First-principles data

formula & symmetry & theory & remark & result \\
\hline
Hf$_{3}$VCo$_{4}$ & P4/mmm & LDA & doubtful & cell volume V (Z = 1) 109.5 Å³ \\
chalcopyrite MgSiP2 & I-42d & optB86b-vdW & - & unit-cell volume (Z = 4) 335.2 Å³ \\
K2NiC2 & P-3m1 & r²SCAN+rVV10 & - & cell volume V (5 atoms) 109.2 Å³ \\
NiAl3Ge3 & Cmmm & r²SCAN & - & cell volume 524.4 Å³; number of atoms in the cell 28 \\
Pt$_{3}$Ag$_{5}$ & R$\bar{3}$m & LAK & - & unit cell volume (hexagonal axes) 425.0 Å³; number of formula units Z 3 \\
Pt$_{5}$Bi & C2/m & r²SCAN+rVV10 & - & volume of the unit cell (Z = 2) 203.5 Å³ \\
Na$_{2}$La$_{2}$O$_{2}$Br$_{5}$ & C2/m & r²SCAN & - & unit cell volume 1110 Å³; number of atoms in the cell 44 \\
CSi$_{3}$ & R3m & PBE & - & unit cell volume (hexagonal axes) 178.3 Å³; number of atoms in the cell 12; volume per atom 14.86 Å³ \\